1. Eu$_{2}$SiS$_{4}$ [P2$_{1}$/m]: r²SCAN+rVV10 cell volume (Z = 2) 323.4 Å³, volume per atom 23.10 Å³
2. SrMg$_{2}$Y [P4/mmm]: vdW-DF3-opt2 cell volume (4 atoms) 122.7 Å³, volume per atom 30.67 Å³
3. SrSnTi$_{2}$O$_{6}$ [I$\bar{4}$2m]: DFT-PBE cell volume 243.9 Å³, number of atoms in the cell 20
4. Ca8IrIn2 [C2/m]: DFT-r2SCAN cell volume 683.8 Å³, number of atoms in the cell 22, volume per atom 31.08 Å³